vdW-DF-cx gives NiRh5 in P-6m2, #187 (remark: doubtful; another spin order may be lower) a magnetic moment of 0.65 μB per formula unit.

r²SCAN gives CaThF6 in Pmma, #51 a net magnetic moment of 0.00 μB/formula unit.

r²SCAN predicts that monoclinic Li2ZrF6 in P2_1/c, #14 has a magnetic moment of 0.00 μB per formula unit.

DFT-LDA predicts that VO2(R) has a net magnetic moment per formula unit of 0.95 μB.

r²SCAN gives Sc2Pd3Si2 in Pbam, #55 a magnetic moment per formula unit of 0.00 μB.

PBE+U predicts that Ni3MoF12 in I4/mmm has a total magnetic moment of 0.37 μB per formula unit.

r²SCAN gives Na3CoAl2O6 in C2/m, #12 a total spin moment per formula unit of 0.00 μB.

HSE gives Cs3Ga2(NH3)(NH2)F8 in P1, #1 a net magnetic moment of 0.00 μB/formula unit.

r²SCAN gives Sc4O in Cmce (remark: the magnetic order is undecided) a magnetic moment of 2.52 μB/formula unit.

GGA-PBEsol gives Li2Pd3PtH2 in P4/mmm, #123 a magnetic moment of 0.00 μB/formula unit.

r²SCAN gives FeHf29N40 in C2/m, #12 a magnetic moment per formula unit of 0.00 μB.

r²SCAN gives Ce4NiOS6 in P6_3mc, #186 a magnetic moment of 2.00 μB/formula unit.

r²SCAN predicts that Rh4Ge in Cmmm (remark: the magnetic order is undecided) has a net magnetic moment per formula unit of 2.1 μB.

r²SCAN gives WNi2P3 in P-6m2, #187 a magnetic moment of 0.00 μB per formula unit.

r²SCAN predicts that Li4Se3S in Pmn2_1, #31 has a magnetic moment of 0.00 μB/formula unit.

r²SCAN gives Fe2Ni5Ga in Cmmm a net magnetic moment per formula unit of 9.39 μB.

r2SCANh predicts that Ag16Cd7SnSi8S32 in Cm has a total magnetic moment of 0.00 μB/formula unit.

optPBE-vdW gives Co2Pt3Ni2 in Cm, #8 (remark: another spin order may be lower) a total spin moment of 5.83 μB per formula unit.

r2SCAN+U predicts that Cu2V3W(PO4)6 in P1, #1 has a total magnetic moment of 5.00 μB/formula unit.

PBE+U gives Cd3Cr2O7 in Cmcm, #63 a total magnetic moment of 0.00 μB per formula unit.

BLYP predicts that tetragonal Mn2B in I4/mcm, #140 (remark: in its own antiferromagnetic order) has a magnetic moment of 0.00 μB/formula unit.

r²SCAN predicts that C14H20CuF12N2O2 in P2/c (remark: another spin order may be lower) has a total spin moment of 1.00 μB/formula unit.

r²SCAN gives ZnI2 in P1, #1 a magnetic moment of 0.00 μB/formula unit.

GGA-PBEsol gives Heusler MnCo2Si in Fm-3m a magnetic moment of 5.0 μB per formula unit.

HSE predicts that ZnAlBO4 in Pnma, #62 has a net magnetic moment of 0.00 μB per formula unit.

r²SCAN predicts that AgPaO3 in Pnma, #62 has a total spin moment per formula unit of 0.00 μB.

r²SCAN predicts that Cs2TeO3 in P-3, #147 has a magnetic moment of 0.00 μB per formula unit.

r²SCAN predicts that V3Sn in Cmcm has a total magnetic moment of 0.54 μB per formula unit.

HSEsol predicts that EuH2 in Fm-3m, #225 (remark: another spin order may be lower) has a magnetic moment per formula unit of 7.00 μB.

r²SCAN gives Cr4Co7Ga3 in R-3m, #166 (remark: the magnetic order is undecided) a total magnetic moment of 12.2 μB/formula unit.

r²SCAN predicts that NaPt4CdB2 in I-42m, #121 has a net magnetic moment of 0.00 μB per formula unit.

r2SCAN-L predicts that CuF in F-43m, #216 has a net magnetic moment of 0.07 μB per formula unit.